r2SCAN+rVV10 predicts that La2PdSb2 (P63mc) has a unit cell volume (Z = 2) of 290.5 Å³.

r²SCAN gives AlHf4Ta2N8 (I4/mmm) a volume of the conventional unit cell (Z = 2) of 341.7 Å³.

r²SCAN predicts that Al2BP3 (P3m1) has a volume of the unit cell (Z = 1) of 105.4 Å³ and a volume per atom of 17.57 Å³.

PET-OMat-S (machine-learned potential) gives Ti3WRu4 (P4/mmm) a unit-cell volume (Z = 1) of 117.5 Å³.

GGA-PBEsol predicts that Co2Ni2AlSn (Pmc21) has a unit-cell volume (Z = 2) of 147.3 Å³.

HSE06+D3(BJ) predicts that Ga2Al2TeSe5 (Cm) has a unit cell volume (20 atoms) of 455.1 Å³.

EAM (force field) predicts that CoPd3Ni3 (Imm2) has a unit-cell volume (14 atoms) of 179.8 Å³.

GGA-PBEsol gives Li2TlAl (Fm-3m) a volume of the conventional unit cell of 278.5 Å³ and a number of atoms in the cell of 16.

GGA-PBE gives nickel a unit cell volume (4 atoms) of 43.59 Å³.

r²SCAN gives ZrMoNi2Si4 (P4mm) a unit-cell volume (8 atoms) of 112.3 Å³.

PET-OMAD-S+D3(BJ) (machine-learned potential) predicts that anatase-type SnO2 (I41/amd) has a volume of the unit cell (12 atoms) of 162.5 Å³.

HSE06 gives MnPtCoGe (F-43m) a unit cell volume of 223.7 Å³ and a number of formula units Z of 4.